First-principles data

Compound	Space group	Theory	Remark	Result
Sr2YBiO6	P21/c	r²SCAN+rVV10	-	net moment 0.00 μB/formula unit
hexagonal Au3Ti2C	P63/mmc	DFT-r2SCAN	-	magnetic moment 0.00 μB/formula unit
BaCuSi2O6	Fmmm	DFT-r2SCAN	-	net magnetic moment 0.00 μB/formula unit
rhombohedral Cr3Mn2NiO8	R-3m	DFT-r2SCAN	the magnetic order is undecided	total spin moment 4.00 μB per formula unit
Ni2In-type GaPtMn	-	RPBE	in its own antiferromagnetic order	total magnetic moment 0.00 μB/formula unit
tetragonal CuThP2	P4/nmm	DFT-r2SCAN	-	total spin moment 0.00 μB/formula unit
monoclinic CuSrTeF	P21/m	DFT-r2SCAN	-	net magnetic moment per f.u. 0.00 μB
Ni4Ag	C2/m	PBEsol+SOC	another spin order may be lower	magnetic moment 2.34 μB/formula unit
orthorhombic MnCoSi	Pnma	DFT-PBE	-	magnetic moment 3.47 μB per formula unit
Sc6MoO12	R-3	DFT-r2SCAN	-	net magnetic moment 0.00 μB per formula unit
monoclinic Ge2IrO6	C2/c	DFT-r2SCAN	-	net moment per formula unit 0.00 μB
monoclinic NiCoSc4	C2/c	DFT-r2SCAN	-	magnetic moment per formula unit 0.00 μB